Simulation summary

Crystal  Space group  System  Functional  Remark  Result
barium silver oxide BaAg$_{6}$O$_{4}$  Pnna, No. 52  -  r²SCAN shifted to the HSE06 gap  -  refractive index at 589 nm (along a) 2.66; refractive index at 589 nm (along b) 2.68; refractive index at 589 nm (along c) 2.65
PbLaO$_{2}$Cl  P2$_{1}$/m, No. 11  -  DFT (r2SCAN)  -  energy of formation -2.6 eV/atom
Al_Si at the SiO$_{2}$/Si(001) interface, interface model with a dimer  -  1.69×10¹⁴ per cm²  hybrid DFT (HSE06)  energies inside the insulator are largely the cost of charging the slab; an idealized interface; this method failed its lab check  energy relative to the main interface site (in place of Si, in the interior of Si) 1.00 eV; energy relative to the main interface site (in place of Si, in the first atomic layer of Si) 0.00 eV
Mg-Ag-Zn compound Mg$_{8}$AgZn$_{2}$  C2/m, No. 12  -  DFT (r2SCAN)  -  mean Bader basin volume (Mg) 8.8 Å³; mean Bader basin volume (Ag) 52.2 Å³; mean Bader basin volume (Zn) 48.1 Å³
In2TeS2  I41md  holes  r²SCAN + SOC  -  Seebeck coefficient at 300 K (doping 1e+18 per cm³) 626 μV/K; Seebeck coefficient at 300 K (doping 1e+19 per cm³) 431 μV/K; Seebeck coefficient at 300 K (doping 1e+20 per cm³) 258 μV/K; Seebeck coefficient at 300 K (doping 1e+21 per cm³) 111 μV/K
amorphous Zn77Sn23 oxide  -  -  r²SCAN+rVV10  a learned potential made the glass; this method failed its lab check; its conductivities tend to be low  Allen-Feldman thermal conductivity (100 K) 0.468 W/(m K); Allen-Feldman thermal conductivity (150 K) 0.601 W/(m K); Allen-Feldman thermal conductivity (200 K) 0.689 W/(m K); Allen-Feldman thermal conductivity (250 K) 0.749 W/(m K); Allen-Feldman thermal conductivity (400 K) 0.839 W/(m K); Allen-Feldman thermal conductivity (500 K) 0.866 W/(m K)
Ba$_{5}$SiSb$_{2}$  Pnma, No. 62  -  r²SCAN+rVV10  -  bulk over shear modulus 1.61; longitudinal sound speed 3.15 km/s; transverse sound speed 1.84 km/s; mean sound speed 2.04 km/s; Debye temperature 177 K; minimum lattice thermal conductivity 0.32 W/(m K)
Fe-Ir-Zn compound FeIr$_{2}$Zn  P4/mmm, No. 123  -  DFT (r2SCAN)  -  states at Fermi level with spin-orbit coupling 0.28 per eV per atom; cohesive energy with spin-orbit coupling 4.93 eV/atom